Calculations on a random alloy of SrHf0.5Zr0.5O3 (space group I4/mcm) with r²SCAN (remark: The cell didn't keep the structure that is given, since the atoms of one kind of site moved 0.35 Å together, so its values are those of a distorted form) yield a mixing energy of -4.1 meV/atom, an interaction parameter of -0.083 eV per shared site, a density of 6.51 g/cm³ and a volume above Vegard's law of 0.0 %. With r²SCAN+rVV10, we obtain for a substitutionally disordered alloy of ZnSn0.5Ge0.5As2 (space group I-42d) a mixing energy of 6.9 meV/atom, an interaction parameter of 0.110 eV per shared site, a density of 5.47 g/cm³ and a volume above Vegard's law of 0.1 %. Calculations on a random alloy of Sr2.7Ba0.3V2O8 (space group R-3m) with r²SCAN (remark: The cell didn't keep the structure that is given, since the atoms of one kind of site moved 0.20 Å together, so its values are those of a distorted form) yield a mixing energy of 2.2 meV/atom, an interaction parameter of 0.107 eV per shared site, a density of 4.54 g/cm³ and a volume above Vegard's law of 0.3 %. Calculations on a substitutionally disordered alloy of Cd0.5Sr0.5CN2 (space group R-3m) with r²SCAN yield a mixing energy of 13.5 meV/atom, an interaction parameter of 0.215 eV per shared site, a density of 3.88 g/cm³ and a volume above Vegard's law of -0.8 %.